Calculated properties

We ran HSE06+D3 on rhombohedral Na2Mg(CO3)2 (R-3, no. 148) and found that its magnetic moment is 0.00 μB per formula unit. We ran r2SCANh on Ba3SrSn4O12 (Pmmm) and found that its total magnetic moment is 0.00 μB per formula unit. We ran DFT-r2SCAN on hexagonal NbB (P63/mmc, no. 194) and found that its net moment is 0.00 μB per formula unit. When monoclinic Li3U2HfS6 (C2/m, no. 12) is calculated with DFT-r2SCAN, the total magnetic moment per formula unit is 0.00 μB. We ran DFT-r2SCAN on orthorhombic Cs2NiPt3Ge4 (C222, no. 21) and found that its net moment per formula unit is 0.00 μB. When monoclinic In3Sn (C2/m, no. 12) is calculated with DFT-r2SCAN, the magnetic moment per formula unit is 0.00 μB. We ran optB88-vdW+U on trigonal PbNi2Br6 (P-31m, no. 162) (remark: another spin order may be lower) and found that its total spin moment is 4.00 μB per formula unit. We ran r2SCAN+U on orthorhombic CuFeO3 (Pmma, no. 51) and found that its total magnetic moment is 0.00 μB/formula unit. We ran r2SCAN+rVV10 on V3Ti2Se7Te3 (P3m1) (remark: another spin order may be lower) and found that its magnetic moment is 3.42 μB/formula unit. When CrPt7 (I4/mmm) is calculated with revTPSS (remark: doubtful; another spin order may be lower), the net moment per formula unit is 2.67 μB. When cubic Sr12MgAg6 (Im-3, no. 204) is calculated with DFT-r2SCAN, the net magnetic moment per formula unit is 0.18 μB. When tetragonal MnAu9Cu2 (P4/mmm, no. 123) is calculated with OFR2 (remark: another spin order may be lower), the total magnetic moment per formula unit is 4.49 μB. We ran DFT-r2SCAN on orthorhombic MnVO4 (Pnc2, no. 30) and found that its total spin moment is 4.00 μB/formula unit. We ran DFT-r2SCAN on orthorhombic Ho2S (Pnma, no. 62) (remark: 4f moments left out) and found that its total spin moment per formula unit is 0.00 μB. We ran DFT-r2SCAN on monoclinic V3W6Cr2 (C2/m, no. 12) and found that its net magnetic moment is 0.00 μB/formula unit. When tetragonal Na2PdH4 (P42/mnm, no. 136) is calculated with DFT-r2SCAN, the magnetic moment is 0.00 μB per formula unit. When tetragonal LaCoSi (P4/nmm, no. 129) is calculated with DFT-PBE, the net magnetic moment per formula unit is 0.32 μB. When triclinic KHSO4 (P1, no. 1) is calculated with DFT-r2SCAN, the net magnetic moment per formula unit is 0.00 μB. When inverse Heusler Mn2CoGe is calculated with WC, the magnetic moment per formula unit is 3.00 μB. We ran DFT-r2SCAN on orthorhombic Y3Fe2AlSi2 (Cmcm, no. 63) and found that its total magnetic moment is 0.00 μB per formula unit. We ran DFT-r2SCAN on tetragonal IrNi2 (I4/mcm, no. 140) (remark: another spin order may be lower) and found that its net magnetic moment is 1.91 μB per formula unit. We ran r2SCAN+rVV10 on tetragonal RbBr2 (I4/mmm, no. 139) and found that its net magnetic moment per formula unit is 0.00 μB. When orthorhombic Tl2TiO3 (Pnma, no. 62) is calculated with DFT-HSE06, the magnetic moment is 0.00 μB per formula unit. When PaOIBr (R3m) is calculated with r2SCAN+rVV10, the magnetic moment is 1.0 μB per formula unit. When triclinic IBrCl2 (P-1, no. 2) is calculated with rev-vdW-DF2, the net moment is 0.00 μB per formula unit. We ran r2SCAN+rVV10 on orthorhombic CsRb2InAs2 (Ibam, no. 72) and found that its magnetic moment is 0.00 μB/formula unit. When monoclinic Ba2OsC2 (C2/m, no. 12) is calculated with DFT-r2SCAN, the total spin moment per formula unit is 0.00 μB. When orthorhombic MnFeAl (Fmm2, no. 42) is calculated with LDA (VWN), the total magnetic moment is 0.00 μB per formula unit. When hexagonal Nd2AuZnSi2 (P-6m2, no. 187) is calculated with HSE03 (remark: doubtful: the cell isn't fully relaxed; another spin order may be lower), the total magnetic moment is 7.17 μB/formula unit. We ran r2SCAN+rVV10 on tetragonal LiBaMgGaSiN4 (I41/a, no. 88) and found that its net magnetic moment is 0.00 μB/formula unit. We ran r2SCAN+rVV10 on monoclinic Cu2ICl3 (Pm, no. 6) and found that its net magnetic moment is 0.00 μB/formula unit. When hexagonal PaCuSi (P63/mmc, no. 194) is calculated with DFT-r2SCAN, the total spin moment is 0.00 μB per formula unit.